Calculated properties

r2SCAN meta-GGA predicts that NiMoB₂ (#11) has a N_4d(EF) of Mo in states/(eV·Mo atom) of 0.60, a N_3d(EF) of Ni in states/(eV·Ni atom) of 0.25 and a N_2p(EF) of B in states/(eV·B atom) of 0.057.
r2SCAN meta-GGA gives MoWLaSi₂C (#47) a N_5d(EF) of La in states/(eV·La atom) of 0.28, a N_4f(EF) of La in states/(eV·La atom) of 0.11, a N_5d(EF) of W in states/(eV·W atom) of 0.64, a N_4d(EF) of Mo in states/(eV·Mo atom) of 0.72, a N_3p(EF) of Si in states/(eV·Si atom) of 0.18 and a N_2p(EF) of C in states/(eV·C atom) of 0.16.
r2SCAN meta-GGA gives AlCuLa₂ (#44) a N_5d(EF) of La in states/(eV·La atom) of 1.04, a N_4f(EF) of La in states/(eV·La atom) of 0.14, a N_3d(EF) of Cu in states/(eV·Cu atom) of 0.13 and a N_3p(EF) of Al in states/(eV·Al atom) of 0.41.
r2SCAN meta-GGA predicts that GaAg₃Ca₂Ge₄ (#115) has a N_3d(EF) of Ca in states/(eV·Ca atom) of 0.18, a N_4d(EF) of Ag in states/(eV·Ag atom) of 0.069, a N_4s(EF) of Ga in states/(eV·Ga atom) of 0.041, a N_4p(EF) of Ga in states/(eV·Ga atom) of 0.051, a N_4s(EF) of Ge in states/(eV·Ge atom) of 0.049 and a N_4p(EF) of Ge in states/(eV·Ge atom) of 0.35.
r2SCAN meta-GGA gives CaInSn2 (P4/mmm) a N_3d(EF) of Ca in states/(eV·Ca atom) of 0.31, a N_5s(EF) of In in states/(eV·In atom) of 0.10, a N_5p(EF) of In in states/(eV·In atom) of 0.36, a N_5s(EF) of Sn in states/(eV·Sn atom) of 0.075 and a N_5p(EF) of Sn in states/(eV·Sn atom) of 0.37.
r2SCAN meta-GGA predicts that ZnAgPtPd (#99) has a N_4d(EF) of Pd in states/(eV·Pd atom) of 0.15, a N_5d(EF) of Pt in states/(eV·Pt atom) of 0.30, a N_4d(EF) of Ag in states/(eV·Ag atom) of 0.070 and a N_3d(EF) of Zn in states/(eV·Zn atom) of 0.009.
r2SCAN meta-GGA gives ordered Mg₀.₅Zn₀.₅Ag (#225) a N_4d(EF) of Ag in states/(eV·Ag atom) of 0.030 and a N_3d(EF) of Zn in states/(eV·Zn atom) of 0.004.
r2SCAN meta-GGA gives In₄Mg₇Ba₃ (#12) a N_5d(EF) of Ba in states/(eV·Ba atom) of 0.79, a N_5s(EF) of In in states/(eV·In atom) of 0.035 and a N_5p(EF) of In in states/(eV·In atom) of 0.85.
r2SCAN meta-GGA gives Zn₅IrRh₂ (#139) a N_4d(EF) of Rh in states/(eV·Rh atom) of 0.40, a N_5d(EF) of Ir in states/(eV·Ir atom) of 0.36 and a N_3d(EF) of Zn in states/(eV·Zn atom) of 0.014.
r2SCAN meta-GGA predicts that FePt2Al4 (R-3m) has a N_3d(EF) of Fe in states/(eV·Fe atom) of 0.55, a N_5d(EF) of Pt in states/(eV·Pt atom) of 0.10 and a N_3p(EF) of Al in states/(eV·Al atom) of 0.14.
r2SCAN meta-GGA predicts that Ni9IrZn2 (P4/mmm) has a N_3d(EF) of Ni in states/(eV·Ni atom) of 0.79, a N_5d(EF) of Ir in states/(eV·Ir atom) of 0.95 and a N_3d(EF) of Zn in states/(eV·Zn atom) of 0.015.
r2SCAN meta-GGA predicts that Ir₆Nb₇ (#166) has a N_4d(EF) of Nb in states/(eV·Nb atom) of 0.91 and a N_5d(EF) of Ir in states/(eV·Ir atom) of 0.48.
r2SCAN meta-GGA predicts that In₃Ag₂Mg₄ (#2) has a N_4d(EF) of Ag in states/(eV·Ag atom) of 0.045, a N_5s(EF) of In in states/(eV·In atom) of 0.10 and a N_5p(EF) of In in states/(eV·In atom) of 0.45.
r2SCAN meta-GGA predicts that Th₂CP (#166) has a N_6d(EF) of Th in states/(eV·Th atom) of 0.47, a N_5f(EF) of Th in states/(eV·Th atom) of 0.21, a N_2p(EF) of C in states/(eV·C atom) of 0.12 and a N_3p(EF) of P in states/(eV·P atom) of 0.12.
r2SCAN meta-GGA predicts that AlErGe (#63) has a N_5d(EF) of Er in states/(eV·Er atom) of 0.35, a N_3p(EF) of Al in states/(eV·Al atom) of 0.087, a N_4s(EF) of Ge in states/(eV·Ge atom) of 0.017 and a N_4p(EF) of Ge in states/(eV·Ge atom) of 0.21.
r2SCAN meta-GGA gives Al₄Ga₃Ca (#123) a N_3d(EF) of Ca in states/(eV·Ca atom) of 0.11, a N_4s(EF) of Ga in states/(eV·Ga atom) of 0.066, a N_4p(EF) of Ga in states/(eV·Ga atom) of 0.14 and a N_3p(EF) of Al in states/(eV·Al atom) of 0.11.